Calculated properties

Compound & Functional & Electron barrier from the first layer into the second [eV] & Calculated first layer's gap [eV] & Calculated second layer's gap [eV] \\
\hline
β-Ga$_{1.75}$In$_{0.25}$O$_{3}$/β-Al$_{1.25}$In$_{0.25}$Ga$_{0.5}$O$_{3}$ heterojunction grown on β-Ga$_{2}$O$_{3}$($\bar{2}$01) & a dielectric-dependent hybrid with spin–orbit coupling & 0.794 & 4.871 & 5.958 \\